Simulation summary

When Ti$_{2}$V$_{2}$C$_{3}$ (R3m) (at p = 3 GPa) is calculated with MS0 (remark: doubtful: the average over energy may be far from the value at the Fermi level itself, and can even change the other way), the DOS within ~0.2 eV of E$_{F}$ is 0.380 states/eV per atom.

When the point defect V$_{\mathrm{S}}$ in Ge$_{4}$SeS$_{3}$ (P$\bar{1}$) (Wyckoff 2i, at 0.3 0.81 0.85 in direct coordinates) is calculated with r²SCAN+rVV10 with HSE06 band edges (remark: further charges may be stable), the zero-phonon line (ZPL) for electron capture at q = -1 is 0.85 eV and the mean phonon energy ħω for electron capture at q = -1 is 18 meV.